DFT results

With PBE, we obtain for ZrPd$_6$Ge$_3$Si$_3$ (#187) a cell volume of 209.7 Å³ and a number of formula units Z of 1. Calculations on Ac2GaAlO6 (Fm-3m) with r2SCAN yield a unit-cell volume of 475.2 Å³ and a number of formula units Z of 4. Calculations on CuGaSnSiO$_6$ (#146) with r2SCAN yield a conventional cell volume (hexagonal axes, 30 atoms) of 304.8 Å³ and a volume per atom of 10.16 Å³. Calculations on BaSr$_2$Mn$_2$O$_8$ (#160) with r2SCAN yield a conventional cell volume (hexagonal axes, Z = 3) of 562.9 Å³. Calculations on CoCu (#129) with PBEsol yield a volume of the conventional unit cell (Z = 2) of 43.43 Å³. Calculations on Ba$_2$PdTl (#225) with r2SCAN yield a volume of the unit cell (Z = 4) of 541.8 Å³ and a volume per atom of 33.86 Å³. Calculations on Na$_2$CoNiO$_4$ (#7) with PBE+U yield a unit-cell volume of 221.9 Å³, a number of formula units Z of 2 and a volume per atom of 13.87 Å³. With PBEsol, we obtain for CuFe$_2$Se$_4$ (#12) a cell volume V of 227.2 Å³ and a number of formula units Z of 2.